| compound | space group | method | result |
|---|---|---|---|
| Cr2FeIrO8 | No. 65 | r²SCAN+U | field gradient Vzz (Fe) -4.43 ×10²¹ V/m²; field gradient Vzz (Cr) -4.16 ×10²¹ V/m²; field gradient's asymmetry (Cr) 0.23; quadrupole coupling size (Cr) 15.1 MHz; highest NQR line (Cr) 7.61 MHz |
| C2InSZr4 | No. 187 | r²SCAN | field gradient Vzz (In) -26.8 ×10²¹ V/m²; field gradient's asymmetry (In) 0.00; quadrupole coupling size (In) 501 MHz; highest NQR line (In) 83.4 MHz; field gradient Vzz (C) 0.28 ×10²¹ V/m²; field gradient's asymmetry (C) 0.00 |
| Au3C6CdKN6 | No. 149 | r²SCAN | field gradient Vzz (K) 0.63 ×10²¹ V/m²; field gradient's asymmetry (K) 0.00; quadrupole coupling size (K) 0.924 MHz; highest NQR line (K) 0.462 MHz; field gradient Vzz (Cd) -1.07 ×10²¹ V/m²; field gradient's asymmetry (Cd) 0.00 |
| BaTi2O5 | Pnma | r²SCAN | field gradient Vzz (Ba) 9.88 ×10²¹ V/m²; field gradient's asymmetry (Ba) 0.04; quadrupole coupling size (Ba) 56.4 MHz; highest NQR line (Ba) 28.2 MHz |
| Hg2SSe | No. 156 | r²SCAN+rVV10 | field gradient Vzz (Se) 3.32 ×10²¹ V/m²; field gradient's asymmetry (Se) 0.00; field gradient Vzz (S) -0.90 ×10²¹ V/m²; field gradient's asymmetry (S) 0.00; quadrupole coupling size (S) 1.51 MHz; highest NQR line (S) 0.753 MHz |
| Fr2PbS3 | C2/m | r²SCAN+rVV10 | field gradient Vzz (Pb) -30.7 ×10²¹ V/m²; field gradient's asymmetry (Pb) 0.91 |
| Al4BaRhSi2 | No. 123 | r²SCAN | field gradient Vzz (Al) 2.72 ×10²¹ V/m²; field gradient's asymmetry (Al) 0.57; quadrupole coupling size (Al) 9.63 MHz; highest NQR line (Al) 2.74 MHz; field gradient Vzz (Si) 2.24 ×10²¹ V/m²; field gradient's asymmetry (Si) 0.00 |
| Ni6PtV2 | No. 12 | r²SCAN | field gradient Vzz (V) 0.86 ×10²¹ V/m²; field gradient's asymmetry (V) 0.82; quadrupole coupling size (V) 1.08 MHz; highest NQR line (V) 0.214 MHz |